Computed values

Within TM, Y3NiIn2Al3 in P-62m (remark: doubtful: it includes the strain energy of another functional's geometry) is found to have a formation energy from the elements of -0.55 eV per atom.
Within r2SCAN+rVV10, K3InSb2 in Ibam is found to have a formation energy from the elements of -0.56 eV per atom.